crystal & symmetry & method & magnetic moment [μB/formula unit] \\
\hline
Cu2GaS3 & Cc & HSE06 & 0.86 \\
Mn2AuPd & Pmmm & r2SCAN & 0.00 \\
Rb2LiGdBr6 & Fm-3m & r2SCAN+rVV10 & 7.0 \\
MoO2F2 (molybdenum difluoride dioxide) & Fmm2 & r2SCAN+D4 & 0.00 \\